Al1 Ga1 Zn8 (space group C2/m, no. 12) by r2SCAN+D4 => conventional cell volume 292.2 Å³, number of formula units Z 2
WC-type NbN (space group P-6m2) by r2SCAN => volume of the unit cell (2 atoms) 21.72 Å³
RbLiGeF6 (space group P312) by r2SCAN => cell volume (Z = 1) 137.6 Å³
rock-salt KBr (space group Fm-3m) by PET-OMat-S (machine-learned potential) => volume of the unit cell (Z = 4) 302.7 Å³
Pb3 S3 Se1 Sn3 Te2 (space group Cm, no. 8) by SevenNet-0 (machine-learned potential) => unit cell volume (Z = 2) 703.1 Å³
C3 Ge3 Si5 Zr1 (space group Pm, no. 6) by PBEsol => cell volume V (12 atoms) 183.3 Å³
GeS3 (space group P21/m) by r2SCAN+rVV10 => unit cell volume (Z = 2) 173.9 Å³
B1 Co2 Ni4 W6 (space group Fd-3m, no. 227) by PBE => unit cell volume 1314 Å³, number of atoms in the cell 104
Al10 Au3 Cu2 Pt1 (space group Amm2, no. 38) by r2SCAN => conventional cell volume (Z = 2) 495.1 Å³
Be1 Na1 P1 (space group P4/nmm, no. 129) by r2SCAN => cell volume V (6 atoms) 94.26 Å³
zinc-blende beryllium selenide (space group F-43m, no. 216) by PET-MAD-S 1.6 (machine-learned potential) => conventional cell volume (Z = 4) 137.6 Å³
indium monotelluride (InTe) (space group P6_3/mmc, no. 194) by PBEsol => unit cell volume (4 atoms) 118.3 Å³